Calculated properties

According to r2SCAN with HSE06 band edges, a Zr₃Mo gate electrode on a-HfO₂ (remark: a learned potential made the glass; doubtful) has a p-SBH of 4.34 eV.
According to r2SCAN with hybrid band edges, a-Al₀.₆Ga₀.₄O₁.₂₉N₀.₁₄ deposited on 4H-SiC (remark: a learned potential made the glass) has a valence band offset (barrier for holes) of 2.513 eV.
According to r2SCAN with hybrid band edges, a-Sc₀.₆B₀.₄O₁.₅ deposited on 4H-SiC (remark: a learned potential made the glass) has a valence band offset (barrier for holes) of 2.58 eV.
At the r2SCAN+rVV10 with HSE06 band edges level, monolayer BiOCl on RhTe2 (remark: this method failed a lab check: a barrier's change between two contacts, against spectra) shows a p-SBH of 3.08 eV.
According to r2SCAN with HSE06 band edges, an Ir₃Ti gate electrode on a-SiO₂ (remark: a learned potential made the glass; doubtful) has a p-SBH of 4.788 eV.
At the r2SCAN with hybrid band edges level, a-In₀.₆Si₀.₄O₁.₄₆N₀.₁₆ deposited on 4H-SiC (remark: a learned potential made the glass) shows a valence band offset (barrier for holes) of 2.286 eV.
According to r2SCAN with HSE06 band edges, W on amorphous HfSiO4 (remark: a learned potential made the glass; doubtful) has a p-SBH of 4.489 eV.
According to r2SCAN with hybrid band edges, a-Si₀.₇Ti₀.₃O₂ deposited on 4H-SiC (remark: a learned potential made the glass) has a valence band offset (barrier for holes) of 2.996 eV.
According to r2SCAN with HSE06 band edges, a La₃Tc gate electrode on a-Al₂O₃ (remark: a learned potential made the glass; doubtful) has a p-SBH of 4.858 eV.
According to r2SCAN with HSE06 band edges, a crystalline Hf₃ZrN₄ gate electrode on a-HfSiO₄, with 7 O/nm² at the interface (remark: a learned potential made the glass; doubtful) has a p-SBH of 4.299 eV.
At the r2SCAN with HSE06 band edges level, Pt3Tc on amorphous Al2O3 (remark: a learned potential made the glass; doubtful) shows a p-SBH of 3.27 eV.
At the r2SCAN with hybrid band edges level, a-Tm₀.₈Ta₀.₂O₁.₇ deposited on 4H-SiC (remark: a learned potential made the glass; 4f levels left out) shows a valence band offset (barrier for holes) of 2.32 eV.
According to r2SCAN with dielectric-dependent hybrid r2SCAN band edges, a-Tb₂O₃ deposited on Si(001) (remark: a learned potential made the glass; this method failed its lab check; 4f levels left out) has a valence band offset (barrier for holes) of 2.76 eV and an internal photoemission barrier of 2.82 eV.
At the r2SCAN with HSE06 band edges level, a largely disordered Mo₃Ba gate electrode on a-ZrO₂, with 2 O/nm² at the interface (remark: a learned potential made the glass; doubtful) shows a p-SBH of 4.32 eV.
According to r2SCAN with HSE06 band edges, a crystalline HfZrC₂ gate electrode on a-Al₂O₃, with 2 O/nm² at the interface (remark: a learned potential made the glass; doubtful) has a p-SBH of 4.617 eV.
According to r2SCAN+rVV10 with HSE06 band edges, monolayer BiOCl on Bi(0001) (remark: this method failed a lab check: a barrier's change between two contacts, against spectra) has a p-SBH of 3.699 eV.